Computed values

Formula  Space group  Method  Epitaxial strain on diamond(001) (best symmetry-preserving lattice match) [%]  Minimum coincidence cell area on a diamond(001) substrate for lattice mismatch up to 2% [Å²]  in-plane strain for the best simple symmetry-conserving match to (001)-oriented diamond [%]  in-plane strain ε at the optimal simple epitaxial match with diamond(001) [%]
W2FeB2  P4/mbm, No. 127  r2SCAN  13.0  158  13.0  13.0